| crystal | space group | system | theory | remark | result |
|---|---|---|---|---|---|
| Ba2TiSnO6 | Fm-3m | - | mBEEF | - | formation energy from the elements -2.93 eV atom⁻¹ |
| Mn6GaGe | P4/mmm | -2% biaxial strain in the (100) plane | HSEsol | - | net magnetization 0.98 μB per atom |
| YCoB4 | I4/mmm | - | DFT-r2SCAN | - | stiffness matrix element C11 455 GPa; stiffness matrix element C12 82.5 GPa; stiffness matrix element C13 68.3 GPa; stiffness matrix element C33 477 GPa; stiffness matrix element C44 137 GPa; stiffness matrix element C66 146 GPa |
| In(101) on Sn-ended CaSnO3(010) (orthorhombic perovskite structure) | - | - | r2SCAN+rVV10 | - | metal–substrate distance 2.17 Å |
| amorphous La0.6Zr0.4O1.46N0.16/GaN heterojunction | - | - | r2SCAN with hybrid band edges | a learned potential made the glass | valence-edge offset (barrier for holes) -0.113 eV |
| I4/mcm Nb5Si3(110) on R3m GeTe(11-20) | - | - | r2SCAN+rVV10 | - | shortest interatomic distance across the interface 2.43 Å; interface dipole potential step ΔV -0.47 eV |
| calcium rhodium oxide Ca4RhO6 | R-3c, rhombohedral | - | DFT-HSE06 | - | largest sphere-integrated Rh moment magnitude 0.58 μB |
| B4P2AsSb | Pmm2 | - | DFT-PBEsol | without LO-TO splitting | top zone-centre optical mode 733 cm⁻¹ |
| Li4Sc3NpTe8 | R-3m | - | r2SCAN+rVV10 | - | CBM effective mass 0.48 m₀ |
| Ti5Nb2Pt intermetallic | I4/mmm, tetragonal | - | DFT-r2SCAN | - | mean Ti Bader volume 12.5 Å^3; mean Nb Bader volume 21.7 Å^3; mean Pt Bader volume 27.2 Å^3 |
| MgSb2Se4 | Cmc21, orthorhombic | - | DFT-HSE06 | - | computed min. direct gap 1.75 eV; computed electronic band gap Eg with SOC included 1.53 eV; computed smallest same-k valence-to-conduction gap with SOC 1.67 eV |
| Ca3Pd2Zn7 intermetallic | R-3m, rhombohedral | - | DFT-r2SCAN | - | lightness (L*) 88; CIELAB a* (+ red, − green) -1; b* value 10; chroma (C*ab) 10 |
| radium iron thorium oxide Ra2FeThO6 | Fm-3m, cubic | - | r2SCAN+U | - | μ_0M_s 0.30 T; spin polarization P at the Fermi energy 100 % |
| sodium thallium selenide NaTlSe | Pnma, orthorhombic | - | r2SCAN+rVV10 | - | me*[001] 0.32 m₀; electron effective mass along a 0.46 m₀; electron effective mass along the b axis 0.60 m₀ |
| Ba2CuScO4 | P4/mmm | - | DFT-r2SCAN | - | main component Vzz of the EFG tensor at Ba 13.1 ×10²¹ V/m²; η of the EFG at Ba 0.00; Ba quadrupolar coupling constant CQ (absolute value) 74.7 MHz; highest nuclear quadrupole resonance frequency of barium 37.4 MHz; main component Vzz of the EFG tensor at Cu -10.2 ×10²¹ V/m²; η of the EFG at Cu 0.00 |
| WCrB | Pnma | - | DFT-r2SCAN | - | main component Vzz of the EFG tensor at B 0.32 ×10²¹ V/m²; η of the EFG at B 0.27; B quadrupolar coupling constant CQ (absolute value) 0.316 MHz; highest nuclear quadrupole resonance frequency of boron 0.160 MHz |